Simulation summary

When Mo2Si3C5 (R3m) is calculated with PBEsol+DMFT, the largest paramagnetic-state d-shell local moment at long times is 0.231 μB, the maximum short-time (τ = 0) d-shell moment is 1.742 μB and the mass enhancement m*/m is 1.170.
When ZnCo2SbO6 (P1) is calculated with r2SCAN+U, the phonon contribution to the Helmholtz free energy (T = 50 K) is 66 meV atom⁻¹, the phonon contribution to the Helmholtz free energy (T = 100 K) is 65 meV atom⁻¹, the phonon contribution to the Helmholtz free energy (T = 200 K) is 56 meV atom⁻¹, the phonon contribution to the Helmholtz free energy (T = 298 K) is 41 meV atom⁻¹, the phonon contribution to the Helmholtz free energy (T = 600 K) is -43 meV atom⁻¹ and the phonon contribution to the Helmholtz free energy (T = 1000 K) is -210 meV atom⁻¹.